Computed values

Within r²SCAN, Zr6MnTe2 (space group P-62m, #189) is found to have an interband imaginary permittivity ε″ at 3 eV of 14 and an interband imaginary permittivity ε″ at 5 eV of 9.0.
Within r²SCAN, SrCuAuP (space group P4/nmm, #129) is found to have an interband imaginary permittivity ε″ at 3 eV of 5.6 and an interband imaginary permittivity ε″ at 5 eV of 6.5.
Rh5Pd (space group P4/mmm) was studied in r²SCAN, where its interband imaginary permittivity ε″ at 3 eV equals 15 and its interband imaginary permittivity ε″ at 5 eV equals 3.8.
Within r²SCAN, LaAuGe2 (space group Cmcm, #63) is found to have an interband imaginary permittivity ε″ at 3 eV of 15 and an interband imaginary permittivity ε″ at 5 eV of 7.2.
PdPtGe4 (space group Pnc2, #30) was studied in r²SCAN, where its interband imaginary permittivity ε″ at 0.5 eV equals 40, its interband imaginary permittivity ε″ at 0.75 eV equals 26, its interband imaginary permittivity ε″ at 1 eV equals 29, its interband imaginary permittivity ε″ at 1.25 eV equals 36, its interband imaginary permittivity ε″ at 1.5 eV equals 36 and its interband imaginary permittivity ε″ at 2 eV equals 22.
Within r²SCAN, Y6As3P2S (space group C2/m) is found to have an interband imaginary permittivity ε″ at 3 eV of 8.3 and an interband imaginary permittivity ε″ at 5 eV of 8.7.
La3Au2O (space group C2/c) was studied in r²SCAN, where its interband imaginary permittivity ε″ at 3 eV equals 4.8 and its interband imaginary permittivity ε″ at 5 eV equals 6.3.
Er5Pt3 (space group P6_3/mcm, #193) was studied in r²SCAN, where its interband imaginary permittivity ε″ at 0.5 eV equals 66, its interband imaginary permittivity ε″ at 0.75 eV equals 56, its interband imaginary permittivity ε″ at 1 eV equals 46, its interband imaginary permittivity ε″ at 1.25 eV equals 32, its interband imaginary permittivity ε″ at 1.5 eV equals 25 and its interband imaginary permittivity ε″ at 2 eV equals 19.
Within r²SCAN, Cu6ScO8 (space group Fm-3m, #225) is found to have an interband imaginary permittivity ε″ at 3 eV of 4.7 and an interband imaginary permittivity ε″ at 5 eV of 2.8.
Within r²SCAN, ScTaCoRu (space group P4mm, #99) is found to have an interband imaginary permittivity ε″ at 3 eV of 21 and an interband imaginary permittivity ε″ at 5 eV of 14.
Within r²SCAN, ScZn2 (space group P-62m, #189) is found to have an interband imaginary permittivity ε″ at 3 eV of 9.7 and an interband imaginary permittivity ε″ at 5 eV of 9.7.
Within r²SCAN, GaZrSe (space group I4/mmm, #139) is found to have an interband imaginary permittivity ε″ at 0.5 eV of 17, an interband imaginary permittivity ε″ at 0.75 eV of 10, an interband imaginary permittivity ε″ at 1 eV of 6.4, an interband imaginary permittivity ε″ at 1.25 eV of 5.0, an interband imaginary permittivity ε″ at 1.5 eV of 13 and an interband imaginary permittivity ε″ at 2 eV of 14.
Zn2Ga5Al4 (space group P-1, #2) was studied in r²SCAN, where its interband imaginary permittivity ε″ at 3 eV equals 5.5 and its interband imaginary permittivity ε″ at 5 eV equals 1.0.
Ta2RhTe6 (space group C2/m, #12) was studied in r2SCAN+rVV10, where its interband imaginary permittivity ε″ at 3 eV equals 9.6 and its interband imaginary permittivity ε″ at 5 eV equals 10.
Within r²SCAN, Hf3NbGa2 (space group Cmmm, #65) is found to have an interband imaginary permittivity ε″ at 0.5 eV of 37, an interband imaginary permittivity ε″ at 0.75 eV of 34, an interband imaginary permittivity ε″ at 1 eV of 45, an interband imaginary permittivity ε″ at 1.25 eV of 34, an interband imaginary permittivity ε″ at 1.5 eV of 25 and an interband imaginary permittivity ε″ at 2 eV of 22.
Within r²SCAN, Ti2MnIr2AgAl2 (space group P-4m2) is found to have an interband imaginary permittivity ε″ at 3 eV of 22 and an interband imaginary permittivity ε″ at 5 eV of 12.
Within r²SCAN, ScRhIn (space group P-62m, #189) is found to have an interband imaginary permittivity ε″ at 3 eV of 15 and an interband imaginary permittivity ε″ at 5 eV of 7.4.
NbV2C (space group Cmcm, #63) was studied in r²SCAN, where its interband imaginary permittivity ε″ at 0.5 eV equals 46, its interband imaginary permittivity ε″ at 0.75 eV equals 40, its interband imaginary permittivity ε″ at 1 eV equals 36, its interband imaginary permittivity ε″ at 1.25 eV equals 34, its interband imaginary permittivity ε″ at 1.5 eV equals 31 and its interband imaginary permittivity ε″ at 2 eV equals 24.
SrAgAs (space group I4_1md, #109) was studied in r2SCAN+rVV10, where its interband imaginary permittivity ε″ at 3 eV equals 9.6 and its interband imaginary permittivity ε″ at 5 eV equals 7.0.
ThAsTe (space group P4/nmm, #129) was studied in r2SCAN+rVV10, where its interband imaginary permittivity ε″ at 3 eV equals 11 and its interband imaginary permittivity ε″ at 5 eV equals 11.
Within r²SCAN, La3ZrAl8 (space group R3m, #160) is found to have an interband imaginary permittivity ε″ at 0.5 eV of 72, an interband imaginary permittivity ε″ at 0.75 eV of 62, an interband imaginary permittivity ε″ at 1 eV of 46, an interband imaginary permittivity ε″ at 1.25 eV of 39, an interband imaginary permittivity ε″ at 1.5 eV of 37 and an interband imaginary permittivity ε″ at 2 eV of 28.
MgIrGe (space group P-62m, #189) was studied in r²SCAN, where its interband imaginary permittivity ε″ at 3 eV equals 11 and its interband imaginary permittivity ε″ at 5 eV equals 8.1.
PdAg2Au4 (space group Cmmm, #65) was studied in r²SCAN, where its interband imaginary permittivity ε″ at 0.5 eV equals 37, its interband imaginary permittivity ε″ at 0.75 eV equals 22, its interband imaginary permittivity ε″ at 1 eV equals 15, its interband imaginary permittivity ε″ at 1.25 eV equals 14, its interband imaginary permittivity ε″ at 1.5 eV equals 11 and its interband imaginary permittivity ε″ at 2 eV equals 9.4.
ZrBi2 (space group I4/mcm) was studied in r2SCAN+rVV10, where its interband imaginary permittivity ε″ at 0.5 eV equals 33, its interband imaginary permittivity ε″ at 0.75 eV equals 40, its interband imaginary permittivity ε″ at 1 eV equals 31, its interband imaginary permittivity ε″ at 1.25 eV equals 33, its interband imaginary permittivity ε″ at 1.5 eV equals 31 and its interband imaginary permittivity ε″ at 2 eV equals 33.